Simulation summary

## Ba2InV3O11 (barium indium vanadium oxide) (P21/c)
HSE06 results
unit cell volume (68 atoms): 1044 Å³
volume per atom: 15.36 Å³

## NH4CsCl2 (I41/amd)
r²SCAN results
unit cell volume: 624.6 Å³
number of formula units Z: 4

## CaMgU2O8 (calcium magnesium uranium oxide) (C2/m)
r²SCAN results
unit cell volume: 325.4 Å³
number of atoms in the cell: 24

## Ta-Nb-Ru compound Ta2NbRu (Fm-3m)
LDA results
unit cell volume: 253.8 Å³
number of formula units Z: 4

## Mn-Co-Ir-Ga compound Mn2Co3IrGa2 (P-4m2)
r²SCAN results
unit cell volume: 97.36 Å³
number of atoms in the cell: 8
volume per atom: 12.17 Å³

## Co-Cu-Sn compound CoCu3Sn4 (P4/mmm)
PBEsol results
unit cell volume (8 atoms): 137.9 Å³

## β-Bi2O3
r²SCAN results
unit cell volume: 347.4 Å³
number of atoms in the cell: 20
volume per atom: 17.37 Å³

## BaSc2F8 (barium scandium fluoride) (Cmmm)
r²SCAN results
unit cell volume: 409.0 Å³
number of atoms in the cell: 22